First-principles data

LaLuS2 [P4/mmm] by DFT (PBEsol) => K0 98 GPa
a-Ta0.7Pr0.3O2.2/GaN gate stack by r2SCAN with hybrid band edges (remark: a learned potential made the glass; this method failed a lab check: barrier for electrons; 4f levels left out) => conduction band offset (Ta0.7Pr0.3O2.2 minus GaN) 1.409 eV
Ga4LaSr [P6/mmm, No. 191], (10-10)-oriented surface, terminated by SrLa over 2 Ga by r2SCAN meta-GGA => work function φ 2.38 eV
Al5Cu3Sr [Cmcm, No. 63] by r2SCAN meta-GGA => λ at the reflectance dip 630 nm, reflectance at the local minimum of the reflection spectrum 57 %
Sn3GeO5 [P21, No. 4], temperature: 300, carriers: holes, doping: 19 by r2SCAN meta-GGA => p-type power factor anisotropy at 300 K (AMSET, best-axis peak over worst-axis value at the same doping) 2.5, maximum p-type thermoelectric figure of merit at 300 K (assumed κL) 0.11, hole deformation potential Ξh 2.4 eV, electronic dielectric constant supplied to AMSET 5.5, AMSET input static dielectric constant ε0 26.6
Ni3Np2P4 [P-4m2, No. 115] by r2SCAN meta-GGA => calculated Eg 0.00 eV
RuAg3Cl8 [C222, No. 21] by r2SCAN+rVV10 => Ru atomic magnetic moment μ(Ru) 1.15 μ_B
Zr2Te3 [R-3c, No. 167] by r2SCAN+rVV10 => E_form -1.01 eV/atom
Al5NiRu5Nb [I-4m2, No. 119] by SevenNet-l3i5 (machine-learned potential) => K0 209 GPa
K4NaI5 [R-3m] by r2SCAN+rVV10 => me* (DOS) 0.33 m₀, 300 K effective density of conduction-band states NC 4.7e+18 cm^-3, energy difference between the first and second conduction bands 0.49 eV, mh* 4.5 m₀, hole DOS effective mass 5.0 m₀, valence-band effective DOS at 300 K 2.8e+20 cm^-3
AgAu2Ge [Fm-3m, No. 225] by r2SCAN meta-GGA => ε″ (interband, 3 eV) 13, ε″ (interband, 5 eV) 6.9
MgAs2Te4 [R-3m, No. 166] by r2SCAN+rVV10 => electron effective mass m* 0.21 m₀
MgCaBaSb2 [Cmc21, No. 36], at 300 K by r2SCAN+rVV10 => lattice thermal conductivity along the a axis 2.8 W/m-K, b-axis lattice thermal conductivity 2.0 W/m-K, lattice thermal conductivity κl in the c direction 1.7 W/m-K
ordered BaIn0.5Ga1.5 [Fmmm, No. 69] by r2SCAN meta-GGA => plasma frequency 2.65 eV, √⟨v_F²⟩ 3.88 ×10⁵ m/s, ρλ 30.1 ×10⁻¹⁶ Ω m², ħω_p,min 1.58 eV, largest principal value of ωp 3.09 eV, product of resistivity and electron mean free path along the most favourable axis 22.8 ×10⁻¹⁶ Ω m²
ZnCl2 [I-42d, No. 122] by r2SCAN meta-GGA => volumetric mass density 2.92 g/cm^3, energy relative to competing phases -747 meV per atom, E_coh per atom 2.74 eV/atom; vs expt.: density = 2.91 g/cm³ (α); ZnCl2 (phase not stated): cohesive energy = 184.8 kcal/mol, or 2.671 eV per atom (298 K)
RuAl contact to AlP(001) by r2SCAN with HSE06 band edges (remark: this method failed a lab check: a barrier's change between two contacts on one III–V crystal; this method failed a lab check: a barrier's change between two nitrides or other such compounds on Si or Ge) => n-type Schottky barrier height 0.93 eV, p-type Schottky barrier height 1.33 eV
CdRb2Cl2Br2 [I4/mmm, No. 139] by DFT (PBEsol) => calculated Eg 2.85 eV
PbKBrF2 [Cmcm, No. 63] by r2SCAN meta-GGA => E above hull 0.0 meV per atom, E_coh per atom 3.70 eV/atom, volumetric mass density 5.34 g/cm^3, ΔEf with SOC -2.281 eV/atom
AlGaIn2P4 [Cm, No. 8], -2.4% biaxial strain in the (100) plane by r2SCAN meta-GGA => V/N 22.2 Å³/atom
NiLa3 [Pnma, No. 62] by r2SCAN meta-GGA => reflectance at a wavelength of 450 nm 60 %, reflectance at a wavelength of 550 nm 63 %, reflectance at a wavelength of 633 nm 64 %, reflectance at a wavelength of 650 nm 64 %
Tb2TiO5 [Pnma] by r2SCAN meta-GGA => static relative permittivity 14.8
ScZrIr2Ga4 [Amm2] by r2SCAN meta-GGA (remark: metallic, and in good metals electrons carry most of the heat) => ratio of bulk to shear moduli (K/G) 2.90, speed of longitudinal sound waves 4.60 km/s, transverse wave speed cT 2.24 km/s, vm 2.51 km/s, θ_Debye 293 K, κ_min 0.77 W/m-K
ZnNiIrNb [I-4m2, No. 119] by r2SCAN meta-GGA (remark: doubtful) => 300 K lattice-scattering resistivity in the basal plane 33.86 μΩ cm, phonon-induced electrical resistivity in the c direction at 300 K 65.22 μΩ cm, EPC constant λ 0.128, electronic mean free path ℓ at 300 K 30.55 nm
Sn4GeSSe9 [Cm] by PET-MAD-S 1.6+D3(BJ) (machine-learned potential) (remark: without LO-TO splitting) => ω_max(Γ) 299 cm^-1